Computed values

With DFT-r2SCAN, we obtain for AgNbO$_{3}$ in Pmc2$_{1}$ a ΔE$_{f}$ of -2.08 eV atom⁻¹.